Task: estimate the r2SCAN+rVV10 result for InHfTe2 (R3m).
Answer: Bader partial charge averaged over In sites 0.40 e, Bader partial charge averaged over Hf sites 1.69 e and Bader partial charge averaged over Te sites -1.05 e

Task: estimate the r2SCAN+rVV10 result for Tl2SrThCl8 (Pmmm).
Answer: Bader partial charge averaged over Tl sites 0.77 e, Bader partial charge averaged over Sr sites 1.66 e, Bader partial charge averaged over Th sites 2.65 e and Bader partial charge averaged over Cl sites -0.73 e